First-principles data

We ran r²SCAN on Ce4OS6 (space group P63mc) and found that its volume of the unit cell (22 atoms) is 485.5 Å³.

We ran SevenNet-0 (machine-learned potential) on RuNa4O4 (space group I4/m) and found that its volume of the conventional unit cell (18 atoms) is 253.2 Å³.

When Ca2Pb (dicalcium plumbide) (space group P63/mmc) is calculated with r2SCAN+rVV10, the volume of the unit cell is 182.5 Å³, the number of formula units Z is 2 and the volume per atom is 30.41 Å³.

When IrY2Si2 (space group P4/mbm) is calculated with r²SCAN, the unit cell volume is 189.0 Å³, the number of atoms in the cell is 10 and the volume per atom is 18.90 Å³.

When In4CdMgO8 (space group F-43m) is calculated with SevenNet-l3i5 (machine-learned potential), the volume of the unit cell is 779.8 Å³, the number of formula units Z is 4 and the volume per atom is 13.93 Å³.

When SrRh3Ge2 (space group Imma) is calculated with r²SCAN, the unit cell volume (Z = 4) is 420.5 Å³ and the volume per atom is 17.52 Å³.

When V2NaO4 (space group Pmmn) is calculated with r2SCAN+U, the cell volume is 333.5 Å³ and the number of formula units Z is 4.

When cubic ZIS (space group Fd-3m) is calculated with r2SCAN+rVV10, the unit-cell volume is 1191 Å³, the number of atoms in the cell is 56 and the volume per atom is 21.27 Å³.